{"formula": "FrRuCl6", "sg": "R-3", "xc": "r²SCAN", "remark": "not the ground state", "hole effective mass (harmonic mean over directions) [m0]": 2.663, "shear modulus (VRH average) [GPa]": 4.73, "E_VRH [GPa]": 12.34, "elastic tensor component C11 [GPa]": 18.60, "elastic tensor component C12 [GPa]": 6.98, "elastic tensor component C13 [GPa]": 4.46}
{"formula": "In₃LiNa₂Nb₃Rh₃", "sg": "Imm2", "xc": "HSE", "remark": "doubtful", "hole effective mass (harmonic mean over directions) [m0]": 0.375}
{"formula": "Sn2Ge2Te7Se", "sg": "P1", "xc": "HISS", "remark": "doubtful: it relaxed to a cell whose proportions differ from the given one's by over 8%", "hole effective mass (harmonic mean over directions) [m0]": 0.336, "ΔH_mix relative to SnGeSe₄ (P-42c) and SnGeTe₄ (P-42c) [meV/atom]": 2.985}
{"formula": "KLiMgSe₂", "sg": "I-4m2", "xc": "TM", "hole effective mass (harmonic mean over directions) [m0]": 0.937}
{"formula": "Br₅Cs₂IPb₂", "sg": "Cm", "xc": "r²SCAN", "remark": "doubtful", "hole effective mass (harmonic mean over directions) [m0]": 0.758}
{"formula": "GaHg₂NaS₄", "sg": "I-42m", "xc": "GGA-PBEsol", "hole effective mass (harmonic mean over directions) [m0]": 0.325, "shear modulus (VRH average) [GPa]": 14.32, "E_VRH [GPa]": 39.17, "elastic tensor component C11 [GPa]": 70.46, "elastic tensor component C12 [GPa]": 46.91}
{"formula": "Br₂ClNa₃", "sg": "P-3m1", "xc": "SCAN+rVV10", "hole effective mass (harmonic mean over directions) [m0]": 1.105}
{"formula": "Cd₂SSeTeZn", "sg": "C2", "xc": "WC", "hole effective mass (harmonic mean over directions) [m0]": 0.144}
{"formula": "Al₃GaInP₆Sc", "sg": "P3", "xc": "r²SCAN", "hole effective mass (harmonic mean over directions) [m0]": 0.788, "ω_max(Γ) of the simulation cell [cm^-1]": 410.3, "ΔH_mix relative to In₂GaAl₃P₆ (P31m) and Sc₂GaAl₃P₆ (P31m) [meV/atom]": 1.959}
{"formula": "AuCl₂IK₄", "sg": "P2/m", "xc": "rev-vdW-DF2", "remark": "doubtful", "hole effective mass (harmonic mean over directions) [m0]": 1.449}
{"formula": "Zn2Zr3O8", "sg": "C2/m", "xc": "GGA-PBEsol", "hole effective mass (harmonic mean over directions) [m0]": 1.452}
{"formula": "Fe4As3PSe4", "sg": "P-1", "case": "P-1 order with 50% unlike pairs", "xc": "r²SCAN", "hole effective mass (harmonic mean over directions) [m0]": 1.708, "total energy with respect to the P1 configuration with 50% unlike-atom pairs [meV/atom]": -1.516}
{"formula": "CdMgS₆Zn₄", "sg": "Cm", "xc": "r²SCAN", "hole effective mass (harmonic mean over directions) [m0]": 0.532}
{"formula": "F₃PSe", "sg": "Pmn2₁", "case": "at 8 GPa", "xc": "r²SCAN+D3(BJ)", "hole effective mass (harmonic mean over directions) [m0]": 1.034}
{"formula": "C₂₀Cl₁₄N₄", "sg": "P-1", "case": "at 3 GPa", "xc": "rVV10", "hole effective mass (harmonic mean over directions) [m0]": 3.538}
{"formula": "C₁₂H₁₂N₂Te₂", "sg": "P-1", "xc": "r²SCAN+rVV10", "hole effective mass (harmonic mean over directions) [m0]": 1.259}